First-principles data

RbAuH3 [I4/mmm] was studied in DFT-r2SCAN, where its cell volume (Z = 4) equals 325.2 Å³.

Within DFT-PBEsol, AlWV2 [P42/mmc] is found to have a cell volume (8 atoms) of 113.4 Å³ and a volume per atom of 14.17 Å³.

Within r2SCAN+rVV10, ZrAgCsTe3 [P21/m] is found to have a cell volume of 407.8 Å³ and a number of formula units Z of 2.

Within r2SCAN+rVV10, Rb2Cl [P-3m1] is found to have a cell volume of 155.5 Å³ and a number of formula units Z of 1.

Ag2SnSTe2 [Cmc21] was studied in DFT (LDA), where its cell volume equals 688.7 Å³ and its number of atoms in the cell equals 24.

VSr3N3 [Cmcm] was studied in MACE-MPA-0 (machine-learned potential), where its cell volume (28 atoms) equals 525.9 Å³.

PbSb2O6 [P-31m] was studied in AM05, where its cell volume (9 atoms) equals 136.6 Å³ and its volume per atom equals 15.18 Å³.

Within DFT-PBE, CoLiK2P2 [Ibam] is found to have a cell volume (24 atoms) of 523.7 Å³.

SnMo2S4Te2 [P3m1] was studied in r2SCAN+D3(BJ), where its cell volume equals 201.6 Å³ and its number of atoms in the cell equals 9.

Rh [Fm-3m] was studied in PET-OMAD-S (machine-learned potential), where its cell volume (4 atoms) equals 53.91 Å³ and its volume per atom equals 13.48 Å³.

Within DFT-r2SCAN, rutile WO2 is found to have a cell volume (6 atoms) of 66.50 Å³ and a volume per atom of 11.08 Å³.

Within DFT-PBEsol, TiTaSi2 [Amm2] is found to have a cell volume (8 atoms) of 117.7 Å³.

BiIn2Se2S2 [Imma] was studied in DFT-PBEsol, where its cell volume (Z = 4) equals 759.7 Å³.

TaScO4 [I-4m2] was studied in DFT-HSE06, where its cell volume equals 157.6 Å³ and its number of atoms in the cell equals 12.

TiSnO4 [I41md] was studied in MS-B86bl, where its cell volume (Z = 4) equals 278.1 Å³.

M-carbon (C) [C2/m] was studied in PET-MAD-S 1.6 (machine-learned potential), where its cell volume equals 94.61 Å³ and its number of atoms in the cell equals 16.